First-principles data

revTPSS run on NbRe2 (I4/mmm) finished: unit cell volume = 93.81 Å³, number of atoms in the cell = 6
HSE06 run on InAlPAs (Cc) finished: unit cell volume = 386.0 Å³, number of formula units Z = 4